Computed values

Nb₃W₆Ta₂Mo (Immm) by HSE06 → unit-cell volume 394.9 Å³, number of atoms in the cell 24, volume per atom 16.45 Å³
B2 NiAl (Pm-3m) by r2SCAN → unit-cell volume (2 atoms) 23.46 Å³
NpTe2 (P4/nmm) by MACE-MPA-0 (machine-learned potential) → unit-cell volume 174.0 Å³, number of atoms in the cell 6
BiGaTeO₆ (P312) by LDA → unit-cell volume 112.6 Å³, number of atoms in the cell 9, volume per atom 12.51 Å³
CsGaSbH (P3m1) by vdW-DF2 → unit-cell volume 126.7 Å³, number of atoms in the cell 4
ScWN₃ (P2₁/m) by r2SCAN → unit-cell volume (10 atoms) 138.7 Å³
GdScO₂ (R3̄m) by r2SCAN → unit-cell volume (hexagonal axes) 208.6 Å³, number of atoms in the cell 12
WMo3Te8 (P-6m2) by rev-vdW-DF2 → unit-cell volume 304.6 Å³, number of formula units Z 1
Cs3TeO3F3 (R3) by r2SCAN → unit-cell volume (hexagonal axes, 30 atoms) 647.7 Å³
Rb₂GeH₅F (I4mm) by PET-MAD-S 1.6 (machine-learned potential) → unit-cell volume (18 atoms) 292.6 Å³
WMoTe₄ (P3̄m1) by rev-vdW-DF2 → unit-cell volume (12 atoms) 305.1 Å³
ilmenite-type MnSnO₃ by PBE+U → unit-cell volume (hexagonal axes, 30 atoms) 377.4 Å³